Crystal & Space group & Functional & Result \\
\hline
tetragonal Ba$_2$ZrS$_2$Te$_2$ & I4/mmm & PET-OMat-S (machine-learned potential) & cell volume V (Z = 2) 451.0 Å³ \\
Nb4GeSe8 & C2/m & r2SCAN+rVV10 & volume of the conventional unit cell 562.2 Å³; number of formula units Z 2 \\
Ca2NdNbO6 & P21/c & DFT-r2SCAN & unit cell volume 273.8 Å³; number of formula units Z 2 \\
tetragonal Sc$_3$Cu$_2$Al & P4/mmm & DFT-PBEsol & volume of the unit cell (6 atoms) 104.0 Å³ \\
orthorhombic PdTe$_2$ & Cmce & r2SCAN+rVV10 & unit-cell volume 308.6 Å³; number of formula units Z 4; volume per atom 25.72 Å³ \\
monoclinic NaLiCO$_3$ & C2/m & DFT-PBEsol & volume of the conventional unit cell (24 atoms) 258.4 Å³ \\
monoclinic K$_2$SiTe$_4$ & P2$_1$/c & HSEsol & cell volume V (28 atoms) 1012 Å³ \\
Al2AsBi & I-42d & DFT (LDA) & unit-cell volume (16 atoms) 419.0 Å³; volume per atom 26.19 Å³ \\
MoO3-II & P21/m & rev-vdW-DF2 & unit cell volume 102.0 Å³; number of formula units Z 2 \\
Zn3MoN4 & Pmn21 & r2SCANh & unit cell volume 193.0 Å³; number of formula units Z 2 \\
Sc4CAs2 & I4/mmm & OFR2 & cell volume V (14 atoms) 257.3 Å³ \\
cubic Mo$_4$SiTe$_8$ & F$\bar{4}$3m & r2SCAN+rVV10 & unit cell volume (Z = 4) 1286 Å³; volume per atom 24.74 Å³ \\